First-principles data

Within PBE+D3(BJ), WMoS3Se in P3m1 is found to have a unit-cell volume of 107.6 Å³, a number of formula units Z of 1 and a volume per atom of 17.94 Å³.
Within r2SCAN+rVV10, O₅Pa₂S₂Zr in #156 is found to have a unit-cell volume (Z = 2) of 332.6 Å³ and a volume per atom of 16.63 Å³.
Within r2SCAN, Ga₇Ir₂Y₃ in #65 is found to have a unit-cell volume of 463.7 Å³ and a number of atoms in the cell of 24.
Cs2PtICl3 in Amm2 was studied in HSE06, where its unit-cell volume equals 576.9 Å³ and its number of formula units Z equals 2.
Within HSE06, YAG (YAG) in #230 is found to have a unit-cell volume of 1726 Å³ and a number of formula units Z of 8.
Co₂InY in #194 was studied in PBEsol, where its unit-cell volume equals 135.7 Å³, its number of formula units Z equals 2 and its volume per atom equals 16.97 Å³.
In₇Te₁₀ in #155 was studied in r2SCAN, where its unit-cell volume (hexagonal axes) equals 3878 Å³ and its number of formula units Z equals 6.
Tb3Au5Zn in Cmcm was studied in r2SCAN, where its unit-cell volume (Z = 8) equals 1487 Å³.
CaFe₂O₅Sr in #9 was studied in r2SCAN+U, where its unit-cell volume equals 468.4 Å³ and its number of atoms in the cell equals 36.
As₃B₂In₄Sb₃ in #156 was studied in PBEsol, where its unit-cell volume (12 atoms) equals 313.0 Å³ and its volume per atom equals 26.08 Å³.
cubic cesium lead chloride was studied in r2SCAN, where its unit-cell volume (5 atoms) equals 182.8 Å³.
Cs2SiF6 in Fm-3m was studied in r2SCAN, where its unit-cell volume (Z = 4) equals 701.4 Å³ and its volume per atom equals 19.48 Å³.
Within EAM (force field), TaPd7 in I4/mmm is found to have a unit-cell volume of 242.8 Å³ and a number of atoms in the cell of 16.
Li2TaNbO6 in Pmm2 was studied in PBEsol, where its unit-cell volume equals 123.4 Å³, its number of atoms in the cell equals 10 and its volume per atom equals 12.34 Å³.
Within r2SCAN, NbRu₂Ta₃ in #12 is found to have a unit-cell volume of 395.9 Å³, a number of atoms in the cell of 24 and a volume per atom of 16.50 Å³.
Within r2SCAN+SOC, AlInSe₃ in #9 is found to have a unit-cell volume (Z = 4) of 554.8 Å³ and a volume per atom of 27.74 Å³.